Computed values

Task: estimate the r2SCAN+rVV10 result for Y2TeS2 in Immm.
Answer: a-axis hole effective mass 0.37 m0, m_h* (∥ c) 1.5 m0 and hole effective mass along the b axis 2.2 m0

Task: estimate the r2SCAN+rVV10 shifted to the HSE06 gap result for CsNaSn2Br6 in R3.
Answer: calculated absorption onset relative to the band gap 0.11 eV, energy at which direct absorption first reaches 10 per micrometre 2.94 eV, 589 nm absorption coefficient due to k-conserving transitions 0.00 per μm and maximum theoretical PV efficiency for a 0.5-micrometer-thick absorber (direct absorption only) 13.0 %

Q: What does r2SCAN+rVV10 give for α-W (111) on cubic Si (111), fit 2?
A: The shortest distance across the interface is 2.39 Å and the interface dipole Δ is -0.158 eV.

Task: estimate the r2SCAN+rVV10 result for Y6InTe5 in No. 12.
Answer: electron occupation of the 5s subshell per tellurium atom 1.6, DOS-weighted average of E − E_F over occupied Te 5s states -12.81 eV, electron occupation of the 5p subshell per tellurium atom 4.5 and DOS-weighted average of E − E_F over occupied Te 5p states -4.47 eV